crystal  space group  theory  net moment [μB/formula unit]
UPtSi  Cmcm  r2SCAN  0.00